Task: estimate the rev-vdW-DF2 result for Pd2TeSeI4 (Pm, #6).
Answer: cell volume per atom 30 Å³ per atom

Q: What does DFT (r2SCAN) give for CoMnTe6 (R-3)?
A: The Mn-projected spin moment magnitude from a calculation with spin-orbit coupling is 4.12 μ_B.

Task: estimate the DFT (r2SCAN) result for Co3CuGa4 (P4/mmm, #123).
Answer: cobalt 3d occupation number per atom 8.0, normalized first moment of the occupied Co 3d projected density of states about EF -1.79 eV, copper 3d occupation number per atom 9.7, normalized first moment of the occupied Cu 3d projected density of states about EF -3.91 eV, gallium 4s occupation number per atom 1.1 and normalized first moment of the occupied Ga 4s projected density of states about EF -7.78 eV

Task: estimate the DFT (r2SCAN) result for YbZn2Sb2 (P-3m1, #164).
Answer: ħω_max 22 meV

Task: estimate the hybrid DFT (HSE06) result for Zn2SnSiAs4 (I-42m) (at 1.5 GPa).
Answer: min. optical phonon freq. at Γ (imag. as negative) 69.57 1/cm

Q: What does r2SCAN+rVV10 give for NiAs(10-10) (P63/mmc)/CaMnO3(100) (Pnma)?
A: The minimum interfacial distance is 1.82 Å and the interface dipole Δ is -0.35 eV.

Q: What does DFT (r2SCAN) give for La3Pt4P4 (Immm)?
A: The density is 10.1 g/cc.

Q: What does r2SCAN+U give for LaZn3Ti4O12 (Im-3, #204)?
A: The mean net atomic charge of La from Bader analysis is 2.12 e, the mean net atomic charge of Zn from Bader analysis is 1.37 e, the mean net atomic charge of Ti from Bader analysis is 2.31 e and the mean net atomic charge of O from Bader analysis is -1.29 e.